{"formula": "HgCdMg₃SeTe₄", "sg": "Cm", "xc": "r²SCAN", "unit cell volume [Å³]": 659.3, "number of formula units Z": 2, "volume per atom [Å³]": 32.97}
{"formula": "BaHSeBr", "sg": "P6₃mc", "xc": "revTPSS", "unit cell volume [Å³]": 247.3, "number of atoms in the cell": 8, "volume per atom [Å³]": 30.92}
{"formula": "ordered SrZr₀.₅Ti₀.₅O₃", "sg": "Pmm2", "xc": "r²SCAN", "unit cell volume [Å³]": 132.7, "number of atoms in the cell": 10}
{"formula": "Fe₂CaAs₂", "sg": "P-3m1", "xc": "GGA-PBEsol", "remark": "not the ground state", "unit cell volume [Å³]": 87.54, "number of atoms in the cell": 5}
{"formula": "Na5HCl4", "sg": "C2/m", "xc": "r²SCAN", "unit cell volume (20 atoms) [Å³]": 412.4, "volume per atom [Å³]": 20.62}
{"formula": "SnBa₂CsS₄Cl", "sg": "P2₁/c", "xc": "HSE", "unit cell volume [Å³]": 1138, "number of atoms in the cell": 36}
{"formula": "In₃Cu₂La", "sg": "P6/mmm", "xc": "SG4", "unit cell volume (6 atoms) [Å³]": 125.0, "volume per atom [Å³]": 20.83}
{"formula": "GaAl₃O₆", "sg": "R3", "xc": "DFT-LDA", "unit cell volume (hexagonal axes) [Å³]": 258.4, "number of formula units Z": 3}
{"formula": "BaGeBr₆", "sg": "Fm-3m", "xc": "HSE", "unit cell volume (32 atoms) [Å³]": 1454}
{"formula": "WKO₃", "sg": "Pm-3m", "xc": "PET-MAD-S 1.6 (machine-learned potential)", "unit cell volume (5 atoms) [Å³]": 60.68}
{"formula": "Cu₂Bi₂Se₅", "sg": "P-3m1", "xc": "HSE06+D3", "unit cell volume [Å³]": 216.8, "number of atoms in the cell": 9}
{"formula": "ordered Ga₀.₅In₁.₅O₃", "sg": "R3", "xc": "MACE-MPA-0 (machine-learned potential)", "unit cell volume (hexagonal axes, 30 atoms) [Å³]": 370.1}
{"formula": "MnCaSb₃", "sg": "Pbcm", "xc": "r²SCAN", "unit cell volume [Å³]": 515.8, "number of atoms in the cell": 20}
{"formula": "NiInSi", "sg": "I4mm", "xc": "rev-vdW-DF2", "unit cell volume (6 atoms) [Å³]": 97.51}
{"formula": "Ir4Pt2NiRhAl4", "sg": "I4mm", "xc": "DFT-LDA", "unit cell volume [Å³]": 320.1, "number of formula units Z": 2}
{"formula": "Sr2SnSe5", "sg": "P21212", "xc": "optB86b-vdW", "unit cell volume [Å³]": 1721, "number of formula units Z": 8}
{"formula": "NbCs₂OF₅", "sg": "I4mm", "xc": "vdW-DF-cx", "unit cell volume [Å³]": 377.5, "number of formula units Z": 2}
{"formula": "BAs", "sg": "P-6m2", "xc": "rev-vdW-DF2", "unit cell volume [Å³]": 73.23, "number of formula units Z": 2}
{"formula": "Sn₂CuPdHf", "sg": "I-4m2", "xc": "vdW-DF-cx", "unit cell volume (Z = 2) [Å³]": 192.8}
{"formula": "MgNa₂Cl₄", "sg": "Cmmm", "xc": "GGA-PBEsol", "unit cell volume (Z = 2) [Å³]": 336.9}
{"formula": "Al₂YLaO₆", "sg": "P4/mmm", "xc": "r2SCAN+D3(BJ)-ATM", "unit cell volume (Z = 1) [Å³]": 103.6, "volume per atom [Å³]": 10.36}
{"formula": "AlAg₂Ti", "sg": "P4/mmm", "xc": "HSE", "unit cell volume [Å³]": 67.24, "number of atoms in the cell": 4}
{"formula": "zinc-blende InSb", "sg": "F-43m", "xc": "GGA-PBE", "unit cell volume [Å³]": 292.2, "number of formula units Z": 4}
{"formula": "Ho₂CaS₄", "sg": "Pnma", "xc": "r²SCAN", "unit cell volume (Z = 4) [Å³]": 654.6}
{"formula": "half-Heusler SnAuMg", "xc": "GGA-PBEsol", "unit cell volume (Z = 4) [Å³]": 264.1}
{"formula": "Cu₂PtSc", "sg": "Pmmn", "xc": "r²SCAN", "unit cell volume (8 atoms) [Å³]": 116.6, "volume per atom [Å³]": 14.57}
{"formula": "BaAu3", "sg": "R-3m", "xc": "HSE", "unit cell volume (hexagonal axes, 12 atoms) [Å³]": 320.7}
{"formula": "SnInAgTe₂Se₂", "sg": "P1", "xc": "SCAN+rVV10", "unit cell volume (Z = 1) [Å³]": 216.2, "volume per atom [Å³]": 30.88}
{"formula": "Bi₄AgCuPt₂", "sg": "P2/m", "xc": "SOGGA", "unit cell volume [Å³]": 180.2, "number of formula units Z": 1, "volume per atom [Å³]": 22.53}
{"formula": "Al3PN2", "sg": "Cmc21", "xc": "CHGNet 0.3.0 (machine-learned potential)", "unit cell volume [Å³]": 319.2, "number of atoms in the cell": 24, "volume per atom [Å³]": 13.30}
{"formula": "HgZrTe2", "sg": "P-3m1", "xc": "r2SCAN+rVV10", "unit cell volume [Å³]": 129.1, "number of atoms in the cell": 4}
{"formula": "Al₄Sb₃P", "sg": "Imma", "xc": "GGA-PBEsol", "unit cell volume [Å³]": 902.7, "number of formula units Z": 4, "volume per atom [Å³]": 28.21}